With r2SCAN, we obtain for monoclinic Ti$_8$CO$_3$ (space group C2/m, No. 12) a real permittivity ε′ at 633 nm of 2.9 and an imaginary part of the relative permittivity at 633 nm of 19.
Calculations on holes in zinc-blende GaAs (space group F-43m) with r2SCAN + SOC (remark: The undoped crystal's own electrons and holes change the coefficient by 10 μV/K or more up to 10¹⁸ per cm³ at 900 K, and the second set's often at heavier doping and lower temperature too. Those values hang on the gap, and on giving electrons and holes the same relaxation time. r2SCAN usually makes a gap too narrow. HSE06 gives these bands a gap of 1.26 eV) yield a largest ratio of power factor to scattering time at 300 K with a thermopower of at least 100 μV/K in magnitude of 6.1 ×10¹⁰ W/(m K² s) and a largest ratio of power factor to scattering time at 600 K with a thermopower of at least 100 μV/K in magnitude of 28 ×10¹⁰ W/(m K² s).
With r2SCAN+U, we obtain for HfVSi2O7 (space group C2) (at 300 K) an a-axis lattice thermal conductivity of a single 100 nm grain of 4.2 W/mK, a lattice thermal conductivity along the b axis within a single 100 nm grain of 4.1 W/mK and a lattice contribution to the thermal conductivity along c within one grain of size 100 nm of 4.6 W/mK.
With HSEsol, we obtain for cubic ordered In$_{0.75}$Al$_{0.25}$P (space group P$\bar{4}$3m, No. 215) an atomic volume of 23.7 Å³/atom.
Calculations on K2SrTa2O7 (space group I4/mmm) (-1% uniaxial strain along [110]) with PBEsol yield a CBM effective mass of 0.42 m₀.
With r2SCAN+rVV10, we obtain for trigonal Ag$_7$BiGe$_3$O$_{12}$ (space group P312, No. 149) a crystal density of 7.52 g/cm3, a cohesive energy of 4.02 eV/atom and an electronic DOS g(E$_F$) of 0.056 per eV per atom.
Calculations on trigonal Cu$_2$ZrP$_2$ (space group P$\bar{3}$m1, No. 164) with PBEsol yield a minimum optical phonon frequency ω$_{min}$ at the Γ point (imaginary modes negative) of 110.4 cm^-1.
With HSE06, we obtain for interstitial zinc (Zn$_{\mathrm{i}}$) in cubic ordered Mg$_{0.75}$Zn$_{0.25}$O (space group Pm$\bar{3}$m, No. 221) (remark: further charges may be stable) an ε(+1/+2) − E$_v$ of 3.31 eV, an E$_c$ − ε(+1/+2) of 0.90 eV, an ε(0/+1) − E$_v$ of 3.74 eV and an E$_c$ − ε(0/+1) of 0.46 eV.